In2ZnSe2S2 (space group C2) was studied in DFT (r2SCAN) (remark: signs depend on the cell's orientation), where its SHG coefficient d16 equals -30.7 pm/V, its SHG coefficient d23 equals 25.3 pm/V, its SHG coefficient d22 equals -2.05 pm/V and its SHG coefficient d14 equals -0.97 pm/V.
Ag3TaSe2S2 (space group Cmm2) was studied in DFT (r2SCAN) (remark: signs depend on the cell's orientation), where its SHG coefficient d33 equals -5.14 pm/V, its SHG coefficient d31 equals 3.85 pm/V and its SHG coefficient d32 equals -2.46 pm/V.
Within DFT (r2SCAN), Al2AuCuTe4 (space group I-4) (remark: signs depend on the cell's orientation) is found to have a SHG coefficient d14 of -61.5 pm/V and a SHG coefficient d31 of -3.53 pm/V.
Within DFT (r2SCAN), defect chalcopyrite zinc gallium selenide (remark: signs depend on the cell's orientation) is found to have a SHG coefficient d14 of 35.7 pm/V and a SHG coefficient d31 of -2.96 pm/V.
Zn3WN4 (space group Pmn21) was studied in DFT (r2SCAN) (remark: signs depend on the cell's orientation), where its SHG coefficient d33 equals -18.0 pm/V, its SHG coefficient d32 equals 11.4 pm/V and its SHG coefficient d31 equals 11.3 pm/V.
CoInTeO6 (space group P312) was studied in DFT (r2SCAN) (remark: signs depend on the cell's orientation), where its SHG coefficient d22 equals -6.32 pm/V.
Within DFT (r2SCAN), NbCu3TeSe3 (space group R3m) (remark: signs depend on the cell's orientation) is found to have a SHG coefficient d33 of 21.6 pm/V, a SHG coefficient d31 of -13.6 pm/V and a SHG coefficient d22 of -5.38 pm/V.
Within DFT (r2SCAN), Zn3HgSe4 (space group Pmn2_1) (remark: signs depend on the cell's orientation) is found to have a SHG coefficient d33 of 45.0 pm/V, a SHG coefficient d31 of -20.3 pm/V and a SHG coefficient d32 of -18.0 pm/V.